When Cu on Ge's site in wurtzite-stannite Cu2CdGeS4 (Pmn21) is calculated with HSE06 (remark: further charges may be stable), the (-1/-2) level relative to the valence band maximum is 0.99 eV and the (-1/-2) level's depth below the conduction band minimum is 0.68 eV.
When B_Si–B_Si in hafnon (HfSiO4) is calculated with HSE06 (remark: the host may rearrange around B_Si–B_Si(+1); a lower state of B_Si–B_Si(+1) may be missing), the (+1/-2) level relative to the valence band maximum is 1.62 eV and the (+1/-2) level's depth below the conduction band minimum is 5.62 eV.
When V_Se in monoclinic Mg6Se5S (C2/m, No. 12) (site 4g at 0 0.33 0) is calculated with r2SCAN with HSE06 band edges (remark: further charges may be stable), the (+2/+1) level relative to the valence band maximum is 2.13 eV, the (+2/+1) level's depth below the conduction band minimum is 0.65 eV, the (+1/0) level relative to the valence band maximum is 2.31 eV and the (+1/0) level's depth below the conduction band minimum is 0.47 eV.
When H_i in tetragonal CuAlBr4 (P-42c, No. 112) is calculated with r2SCAN+rVV10 with HSE06 band edges, the (+1/0) level relative to the valence band maximum is 1.04 eV, the (+1/0) level's depth below the conduction band minimum is 2.95 eV, the (0/-1) level relative to the valence band maximum is 1.89 eV and the (0/-1) level's depth below the conduction band minimum is 2.10 eV.